* SnTiO2S2 (Cmmm): PBEsol volume of the conventional unit cell (12 atoms) 186.4 Å³
* Sr2FeAlO6 (P4/mmm): r2SCAN volume of the conventional unit cell (10 atoms) 109.3 Å³
* BeAl2Sn2N4 (P3m1): r2SCAN+rVV10 volume of the conventional unit cell (9 atoms) 118.6 Å³, volume per atom 13.18 Å³
* Li8TaNb7O24 (R3): HSE06 volume of the conventional unit cell (hexagonal axes) 1262 Å³, number of formula units Z 3, volume per atom 10.52 Å³
* Rh2AgAu3Zn6 (I4mm): r2SCAN+SOC volume of the conventional unit cell 354.5 Å³, number of atoms in the cell 24
* LiO2F (P4_2/ncm): SevenNet-l3i5+D3(BJ) (machine-learned potential) volume of the conventional unit cell (Z = 4) 225.6 Å³, volume per atom 14.10 Å³
* Cd3HgZn2S6 (P3m1): optB88-vdW volume of the conventional unit cell (Z = 1) 291.6 Å³, volume per atom 24.30 Å³
* rock-salt PbTe (Fm-3m): rVV10+SOC volume of the conventional unit cell (8 atoms) 286.1 Å³, volume per atom 35.76 Å³
* CsCuMgS2 (Cmme): HSE06 volume of the conventional unit cell (Z = 4) 531.0 Å³, volume per atom 26.55 Å³
* Zn4C (Pm-3m): PBEsol volume of the conventional unit cell (5 atoms) 69.64 Å³
* BaZn3V2O8(OH)2 (R-3m): r2SCAN volume of the conventional unit cell (hexagonal axes, Z = 3) 639.9 Å³
* Na3NbS2Se2 (Cmm2): PBEsol volume of the conventional unit cell (Z = 2) 681.2 Å³, volume per atom 42.58 Å³
* Bi2AsSe (C2/m): HSE06 volume of the conventional unit cell 217.1 Å³, number of atoms in the cell 8, volume per atom 27.14 Å³
* AgAuInGaTe4 (I-4): HSE06+D3 volume of the conventional unit cell (16 atoms) 486.7 Å³, volume per atom 30.42 Å³
* WNi2 (I4/mmm): PBE volume of the conventional unit cell (6 atoms) 75.12 Å³, volume per atom 12.52 Å³
* In2GaBAlSb5 (C2): r2SCAN volume of the conventional unit cell (Z = 4) 1156 Å³
* Pt2AuGa2 (P4/mbm): PBEsol volume of the conventional unit cell 154.7 Å³, number of atoms in the cell 10
* ZnNiRuO4 (Imm2): r2SCAN+U volume of the conventional unit cell 299.0 Å³, number of atoms in the cell 28, volume per atom 10.68 Å³
* Zn2SeS (P-4m2): rev-vdW-DF2 volume of the conventional unit cell 86.81 Å³, number of atoms in the cell 4, volume per atom 21.70 Å³
* Ba4H6O (P4_2/nmc): r2SCAN volume of the conventional unit cell (22 atoms) 498.1 Å³, volume per atom 22.64 Å³
* Sr4Ni (Cmce): r2SCAN+rVV10 volume of the conventional unit cell (20 atoms) 878.0 Å³
* Nd2Mn12P7 (P-3): PBE volume of the conventional unit cell 277.2 Å³, number of atoms in the cell 21, volume per atom 13.20 Å³
* tantalum triselenide (P6_3/mcm): r2SCAN+rVV10 volume of the conventional unit cell (Z = 2) 195.0 Å³, volume per atom 24.38 Å³
* Ru2MnGe (Fm-3m): AM05 volume of the conventional unit cell 207.4 Å³, number of formula units Z 4
* fcc calcium (Fm-3m): r2SCAN volume of the conventional unit cell 172.5 Å³, number of atoms in the cell 4
* wurtzite ZnSe (P63mc): WC volume of the conventional unit cell 91.88 Å³, number of formula units Z 2, volume per atom 22.97 Å³
* AgCdGaF6 (P-31c): r2SCAN volume of the conventional unit cell 259.0 Å³, number of atoms in the cell 18
* NaSbTeSe (Cc): HSE06+D3 volume of the conventional unit cell (16 atoms) 443.4 Å³
* Bi24InGa7O48 (Cm): r2SCANh volume of the conventional unit cell 2490 Å³, number of formula units Z 2
* KLiMgTe2 (I-4m2): r2SCAN volume of the conventional unit cell (Z = 2) 310.3 Å³
* stannic oxide (P2_13): MACE-MPA-0 (machine-learned potential) volume of the conventional unit cell 562.3 Å³, number of formula units Z 8, volume per atom 23.43 Å³
* Cu3VSe2S2 (Cmm2): r2SCAN volume of the conventional unit cell (16 atoms) 328.2 Å³